(110)-oriented Ti3Co2 surface in P4/mmm, 4.2 Å thick film by PBEsol+DMFT -> coefficient of the T-linear term in the electronic heat capacity 17.870 mJ/(mol K²)
Ag3Au8In2 in Cmmm by r2SCAN -> hull distance 52 meV per atom, energy of cohesion 3.22 eV atom⁻¹, density of states at the Fermi level 0.29 per eV per atom, γ_band 9.0 mJ/(mol K²), density ρ 13.57 g/cm3, formation enthalpy with spin-orbit coupling -0.084 eV atom⁻¹
Y8IrCu2 in C2/m by r2SCAN -> hull distance 35 meV per atom, energy of cohesion 4.62 eV atom⁻¹, density of states at the Fermi level 0.66 per eV per atom, γ_band 17.1 mJ/(mol K²), density ρ 6.02 g/cm3, formation enthalpy with spin-orbit coupling -0.269 eV atom⁻¹
NbRuAl in Cmcm, on the lattice of ZrRuAl by PBEsol+DMFT -> coefficient of the T-linear term in the electronic heat capacity 4.146 mJ/(mol K²)